DFT results

According to r2SCAN, a trigonal Nb7Ba8O24(0001) slab (P3m1) (remark: on the Ba side of (0001), C next to Nb, H to O) has a final-state energy for CH4 dissociation onto adjacent sites (r2SCAN) of 2.30 eV.
At the r2SCAN level, an orthorhombic NiNdGe(1 0 1) slab (Pnma) (remark: on (101), nearest to Nd and Ni) shows a final-state energy for CH4 dissociation onto adjacent sites (r2SCAN) of 0.14 eV.